With r2SCAN meta-GGA, we obtain for As1 C1 Hf1 Ti1 (P-3m1) an energy above hull of 45 meV/atom, a cohesive energy of 6.41 eV/atom, a states at Fermi level of 0.60 per eV per atom, an unenhanced Sommerfeld coefficient of 5.68 mJ/(mol K²), a density of 8.92 g/cm³ and a formation energy with spin-orbit coupling of -1.031 eV/atom.
Calculations on Mg1 O12 Rh3 Sr4 (Im-3m) with r2SCAN meta-GGA yield an energy above hull of 37 meV/atom, a cohesive energy of 4.95 eV/atom, a states at Fermi level of 0.31 per eV per atom, an unenhanced Sommerfeld coefficient of 14.8 mJ/(mol K²) and a density of 5.96 g/cm³.
With r2SCAN meta-GGA, we obtain for Ag1 Ba3 Zn1 (C2/m) an energy above hull of 43 meV/atom, a cohesive energy of 2.24 eV/atom, a states at Fermi level of 0.87 per eV per atom, an unenhanced Sommerfeld coefficient of 10.25 mJ/(mol K²) and a density of 4.41 g/cm³.
With r2SCAN meta-GGA, we obtain for Ag2 Rh1 Y1 (P4/mmm) an energy above hull of 51 meV/atom, a cohesive energy of 4.21 eV/atom, a states at Fermi level of 0.25 per eV per atom, an unenhanced Sommerfeld coefficient of 2.36 mJ/(mol K²) and a density of 9.27 g/cm³.
With r2SCAN meta-GGA, we obtain for Co4 Zn8 Zr1 (I4/mmm) an energy above hull of 31 meV/atom, a cohesive energy of 2.92 eV/atom, a states at Fermi level of 0.50 per eV per atom, an unenhanced Sommerfeld coefficient of 15.2 mJ/(mol K²) and a density of 8.03 g/cm³.
Calculations on Al2 Si4 Ta3 (C2) with r2SCAN meta-GGA yield an energy above hull of 42 meV/atom, a cohesive energy of 5.93 eV/atom, a states at Fermi level of 0.16 per eV per atom, an unenhanced Sommerfeld coefficient of 3.42 mJ/(mol K²), a density of 8.70 g/cm³ and a formation energy with spin-orbit coupling of -0.409 eV/atom.
Calculations on Fe1 Ti6 Zn1 (I4/mmm) with r2SCAN meta-GGA yield an energy above hull of 71 meV/atom, a cohesive energy of 4.33 eV/atom, a states at Fermi level of 1.02 per eV per atom, an unenhanced Sommerfeld coefficient of 19.28 mJ/(mol K²) and a density of 5.36 g/cm³.
With r2SCAN meta-GGA, we obtain for Y5RuSn2 (Pnma) an energy above hull of 0.0 meV/atom, a cohesive energy of 4.87 eV/atom, a states at Fermi level of 0.71 per eV per atom, an unenhanced Sommerfeld coefficient of 13.36 mJ/(mol K²), a density of 6.00 g/cm³ and a formation energy with spin-orbit coupling of -0.693 eV/atom.
Calculations on Ir1 Ru2 (Pnma) with r2SCAN meta-GGA yield an energy above hull of 0.0 meV/atom, a cohesive energy of 6.63 eV/atom, a states at Fermi level of 0.75 per eV per atom, an unenhanced Sommerfeld coefficient of 5.31 mJ/(mol K²), a density of 15.91 g/cm³ and a formation energy with spin-orbit coupling of -0.062 eV/atom.
With r2SCAN meta-GGA, we obtain for Ga6 Ir4 Y1 (P-6m2) an energy above hull of 43 meV/atom, a cohesive energy of 5.13 eV/atom, a states at Fermi level of 0.41 per eV per atom, an unenhanced Sommerfeld coefficient of 10.6 mJ/(mol K²), a density of 11.78 g/cm³ and a formation energy with spin-orbit coupling of -0.600 eV/atom.
With r2SCAN meta-GGA, we obtain for LaIr4Zn8 (I4/mmm) an energy above hull of 46 meV/atom, a cohesive energy of 3.78 eV/atom, a states at Fermi level of 0.34 per eV per atom, an unenhanced Sommerfeld coefficient of 10.5 mJ/(mol K²), a density of 11.54 g/cm³ and a formation energy with spin-orbit coupling of -0.367 eV/atom.
With r2SCAN meta-GGA, we obtain for Fe1 In1 Y1 (C2/m) an energy above hull of 235 meV/atom, a cohesive energy of 3.91 eV/atom, a states at Fermi level of 0.50 per eV per atom, an unenhanced Sommerfeld coefficient of 3.51 mJ/(mol K²) and a density of 6.59 g/cm³.